## InAlAs2 covered by a-Al0.8Si0.2O0.36N0.83
dielectric-dependent PBE0 results
remark: a learned potential made the glass; this method failed its lab check
calculated insulator bandgap Eg: 4.561 eV

## Si covered by a-Ti0.9Sm0.1O1.95
dielectric-dependent PBE0 results
remark: a learned potential made the glass; this method failed its lab check; 4f levels left out
calculated insulator bandgap Eg: 4.751 eV

## GaN covered by a-Be2Tm2O5
dielectric-dependent PBE0 results
remark: a learned potential made the glass; 4f levels left out
calculated insulator bandgap Eg: 6.415 eV

## MoSe2 monolayer covered by a-B2O3
dielectric-dependent PBE0 results
remark: a learned potential made the glass; this method failed its lab check
calculated insulator bandgap Eg: 10.383 eV

## 4H-SiC covered by a-Ca2La2O5
dielectric-dependent PBE0 results
remark: a learned potential made the glass
calculated insulator bandgap Eg: 5.06 eV

## 4H-SiC covered by a-Hf0.8Mg0.2O1.1N0.47
dielectric-dependent PBE0 results
remark: a learned potential made the glass
calculated insulator bandgap Eg: 4.483 eV